compound & space group & theory & result \\
\hline
monoclinic SrAg$_{2}$GeSe$_{2}$S$_{2}$ & C2, #5 & r2SCAN & average phonon frequency of the Ag atoms 73 cm⁻¹; average phonon frequency of the Sr atoms 82 cm⁻¹; average phonon frequency of the Ge atoms 206 cm⁻¹; average phonon frequency of the Se atoms 139 cm⁻¹; average phonon frequency of the S atoms 221 cm⁻¹ \\
2H-lanthanum dibromide & - & r²SCAN+rVV10 & average phonon frequency of the La atoms 111 cm⁻¹; average phonon frequency of the Br atoms 105 cm⁻¹ \\
manganite (manganese(III) oxyhydroxide) & - & r²SCAN+U & average phonon frequency of the Mn atoms 271 cm⁻¹; average phonon frequency of the O atoms 451 cm⁻¹; average phonon frequency of the H atoms 1614 cm⁻¹ \\
Mg2ZnSb2 & Ibam & r2SCAN & average phonon frequency of the Mg atoms 168 cm⁻¹; average phonon frequency of the Zn atoms 120 cm⁻¹; average phonon frequency of the Sb atoms 98 cm⁻¹ \\
orthorhombic LiLa$_{4}$CoO$_{8}$ & Cmmm, #65 & r²SCAN+U & average phonon frequency of the Li atoms 427 cm⁻¹; average phonon frequency of the La atoms 133 cm⁻¹; average phonon frequency of the Co atoms 309 cm⁻¹; average phonon frequency of the O atoms 355 cm⁻¹ \\
hexagonal ErAgPb & P$\bar{6}$2m, #189 & r2SCAN & ⟨ω$_{ph}$⟩ 89 cm⁻¹; T$_{D}$ derived from the average phonon frequency 170 K; widest gap in the phonon density of states 0 cm⁻¹; zero-point vibrational energy 16.5 meV per atom; gravimetric heat capacity at constant volume (298 K) 0.152 kJ/(kg K) \\
rhombohedral Sr$_{3}$AgBiO$_{6}$ & R$\bar{3}$c, #167 & r2SCAN & average phonon frequency of the Ag atoms 82 cm⁻¹; average phonon frequency of the Sr atoms 134 cm⁻¹; average phonon frequency of the Bi atoms 159 cm⁻¹; average phonon frequency of the O atoms 342 cm⁻¹ \\
tetragonal CsKCa$_{2}$Sb$_{2}$ & P4mm, #99 & r²SCAN+rVV10 & average phonon frequency of the Cs atoms 53 cm⁻¹; average phonon frequency of the K atoms 70 cm⁻¹; average phonon frequency of the Ca atoms 167 cm⁻¹; average phonon frequency of the Sb atoms 88 cm⁻¹ \\
rhombohedral Pd$_{3}$Se$_{2}$ & R32, #155 & r2SCAN & average phonon frequency of the Pd atoms 131 cm⁻¹; average phonon frequency of the Se atoms 158 cm⁻¹ \\
rhombohedral RbNF$_{6}$ & R$\bar{3}$, #148 & r2SCAN & average phonon frequency of the Rb atoms 68 cm⁻¹; average phonon frequency of the N atoms 572 cm⁻¹; average phonon frequency of the F atoms 314 cm⁻¹ \\
rhombohedral Ni$_{2}$CrTi$_{3}$(PO$_{4}$)$_{6}$ & R3, #146 & r²SCAN+U & average phonon frequency of the Ni atoms 178 cm⁻¹; average phonon frequency of the Cr atoms 323 cm⁻¹; average phonon frequency of the Ti atoms 331 cm⁻¹; average phonon frequency of the P atoms 645 cm⁻¹; average phonon frequency of the O atoms 515 cm⁻¹ \\
monoclinic Ag$_{2}$Sn$_{3}$Te$_{4}$ & C2/m, #12 & r²SCAN+rVV10 & average phonon frequency of the Ag atoms 80 cm⁻¹; average phonon frequency of the Sn atoms 69 cm⁻¹; average phonon frequency of the Te atoms 89 cm⁻¹ \\
rhombohedral Bi$_{6}$WO$_{12}$ & R$\bar{3}$, #148 & r²SCAN+rVV10 & average phonon frequency of the Bi atoms 108 cm⁻¹; average phonon frequency of the W atoms 181 cm⁻¹; average phonon frequency of the O atoms 362 cm⁻¹ \\
trigonal BiAlRhO$_{6}$ & P$\bar{3}$1c, #163 & r2SCAN & ⟨ω$_{ph}$⟩ 382 cm⁻¹; T$_{D}$ derived from the average phonon frequency 733 K; widest gap in the phonon density of states 57 cm⁻¹; zero-point vibrational energy 71.0 meV per atom; gravimetric heat capacity at constant volume (298 K) 0.383 kJ/(kg K) \\
CaPt3P & P4/nmm & r2SCAN & average phonon frequency of the Ca atoms 164 cm⁻¹; average phonon frequency of the Pt atoms 98 cm⁻¹; average phonon frequency of the P atoms 333 cm⁻¹ \\
monoclinic Ge$_{2}$SeS & P2$_{1}$/m, #11 & r²SCAN+rVV10 & average phonon frequency of the Ge atoms 133 cm⁻¹; average phonon frequency of the Se atoms 139 cm⁻¹; average phonon frequency of the S atoms 223 cm⁻¹ \\
double perovskite LiNd$_{2}$OsO$_{6}$ & - & r2SCAN & average phonon frequency of the Li atoms 335 cm⁻¹; average phonon frequency of the Nd atoms 134 cm⁻¹; average phonon frequency of the Os atoms 193 cm⁻¹; average phonon frequency of the O atoms 422 cm⁻¹ \\
V2O5 & C2/m & r²SCAN+rVV10 & average phonon frequency of the V atoms 370 cm⁻¹; average phonon frequency of the O atoms 446 cm⁻¹ \\
orthorhombic La$_{5}$Y$_{3}$O$_{12}$ & I2$_{1}$2$_{1}$2$_{1}$, #24 & r2SCAN & average phonon frequency of the La atoms 146 cm⁻¹; average phonon frequency of the Y atoms 182 cm⁻¹; average phonon frequency of the O atoms 353 cm⁻¹ \\
orthorhombic BaSr$_{2}$As$_{4}$ & Fdd2, #43 & r²SCAN+rVV10 & average phonon frequency of the Ba atoms 92 cm⁻¹; average phonon frequency of the Sr atoms 107 cm⁻¹; average phonon frequency of the As atoms 134 cm⁻¹ \\
rhombohedral Mg$_{4}$Te$_{3}$Se & R3m, #160 & r²SCAN+rVV10 & average phonon frequency of the Mg atoms 233 cm⁻¹; average phonon frequency of the Te atoms 94 cm⁻¹; average phonon frequency of the Se atoms 123 cm⁻¹ \\
monoclinic SrLaO$_{2}$(O$_{2}$) & Cm, #8 & r2SCAN & ⟨ω$_{ph}$⟩ 273 cm⁻¹; T$_{D}$ derived from the average phonon frequency 524 K; widest gap in the phonon density of states 601 cm⁻¹; zero-point vibrational energy 50.8 meV per atom; gravimetric heat capacity at constant volume (298 K) 0.438 kJ/(kg K) \\
cubic perovskite BaNbO$_{3}$ & - & r2SCAN & ⟨ω$_{ph}$⟩ 308 cm⁻¹; T$_{D}$ derived from the average phonon frequency 591 K; widest gap in the phonon density of states 14 cm⁻¹; zero-point vibrational energy 57.3 meV per atom; gravimetric heat capacity at constant volume (298 K) 0.364 kJ/(kg K) \\
Mn3Si & Fm-3m & r2SCAN & average phonon frequency of the Mn atoms 238 cm⁻¹; average phonon frequency of the Si atoms 271 cm⁻¹ \\
RuAsTe & P21/c & r2SCAN & average phonon frequency of the Ru atoms 210 cm⁻¹; average phonon frequency of the As atoms 207 cm⁻¹; average phonon frequency of the Te atoms 152 cm⁻¹ \\
monoclinic C$_{6}$H$_{8}$MnO$_{4}$ & C2/c, #15 & r²SCAN+rVV10 & average phonon frequency of the Mn atoms 187 cm⁻¹; average phonon frequency of the H atoms 1655 cm⁻¹; average phonon frequency of the C atoms 864 cm⁻¹; average phonon frequency of the O atoms 504 cm⁻¹ \\
monoclinic Cu$_{2}$CdSnTeSe$_{3}$ & Cm, #8 & r²SCAN+rVV10 & average phonon frequency of the Cu atoms 118 cm⁻¹; average phonon frequency of the Cd atoms 97 cm⁻¹; average phonon frequency of the Sn atoms 135 cm⁻¹; average phonon frequency of the Te atoms 117 cm⁻¹; average phonon frequency of the Se atoms 151 cm⁻¹ \\
monoclinic MnHfSe$_{4}$ & P2/m, #10 & r²SCAN+rVV10 & ⟨ω$_{ph}$⟩ 148 cm⁻¹; T$_{D}$ derived from the average phonon frequency 284 K; widest gap in the phonon density of states 0 cm⁻¹; zero-point vibrational energy 27.6 meV per atom; gravimetric heat capacity at constant volume (298 K) 0.259 kJ/(kg K) \\
trigonal Mg$_{2}$NiO$_{3}$ & P$\bar{3}$m1, #164 & r²SCAN+U & average phonon frequency of the Mg atoms 349 cm⁻¹; average phonon frequency of the Ni atoms 231 cm⁻¹; average phonon frequency of the O atoms 443 cm⁻¹ \\